Calculated properties

Formula	Space group	System	Method	Remark	Result
AgLa<sub>3</sub>S<sub>7</sub>Sn	P6<sub>3</sub>, #173	n-type conduction	r2SCAN+SOC	-	Seebeck coefficient S at T = 600 K and doping concentration 1e+18 cm⁻³ -716 μV/K; Seebeck coefficient S at T = 600 K and doping concentration 1e+19 cm⁻³ -518 μV/K; Seebeck coefficient S at T = 600 K and doping concentration 1e+20 cm⁻³ -320 μV/K; Seebeck coefficient S at T = 600 K and doping concentration 1e+21 cm⁻³ -122 μV/K
AsBr6K2Li	R-3	-	r2SCAN+rVV10	-	density of states effective mass for electrons 1.7 m₀; effective density of states in the conduction band at 300 K 5.5e+19 cm⁻³; energy offset of the second conduction band from the first 0.59 eV; hole effective mass m<sub>h</sub>* 1.9 m₀; density of states effective mass of holes 4.9 m₀; effective density of states in the valence band at 300 K 2.7e+20 cm⁻³
Co (0001)/rock salt-type HfC (110)	-	-	r2SCAN+rVV10	-	interfacial spacing d 1.46 Å
Ga<sub>2</sub>O<sub>7</sub>Pd<sub>2</sub>	C2/m, #12	-	HSE	-	calculated direct band gap 2.56 eV
cubic ZnS (110)/cubic SiGe (110) stack	-	-	r2SCAN+rVV10	-	work per unit area to separate the interface into two free surfaces 1.87 J m⁻²; shortest film–substrate distance 2.25 Å; interface dipole (ID) -0.390 eV
ZnMnGeO4	Pnma	at 300 K	r2SCAN+U	-	50% thermal conductivity accumulation frequency 56 1/cm; 90% thermal conductivity accumulation frequency 156 1/cm
pyrite-type F<sub>2</sub>Mg	-	-	r²SCAN	-	Mg-projected ⟨ω<sub>ph</sub>⟩ 326 1/cm; F-projected ⟨ω<sub>ph</sub>⟩ 319 1/cm
AgGaMg	P-6m2, #187	-	r²SCAN	-	Fermi-level density of states 0.28 per eV per atom
HfMgPtZn	P4<sub>2</sub>/mmc, #131	+3.6% biaxial strain in the (001) plane	HSE	-	calculated bandgap 0.0 eV
Se<sub>2</sub>Si	I4/mcm, #140	Se<sub>Si</sub>, in the growth that favours it most	r2SCAN+rVV10 with HSE06 band edges	further charges may be stable	defect formation energy of the 0 charge state for E<sub>F</sub> at the valence band edge 1.65 eV; defect formation energy of the -1 charge state for E<sub>F</sub> at the valence band edge 3.29 eV; defect formation energy of the -2 charge state for E<sub>F</sub> at the valence band edge 5.44 eV
Hf3IrCu2	P-3m1	-	r²SCAN	-	average volume per atom 17 Å³ per atom
IrRh<sub>2</sub>V<sub>3</sub>	Cmmm, #65	-	r²SCAN	-	stiffness matrix element C<sub>11</sub> 317 GPa; stiffness matrix element C<sub>12</sub> 196 GPa; stiffness matrix element C<sub>13</sub> 183 GPa; stiffness matrix element C<sub>22</sub> 296 GPa; stiffness matrix element C<sub>23</sub> 175 GPa; stiffness matrix element C<sub>33</sub> 394 GPa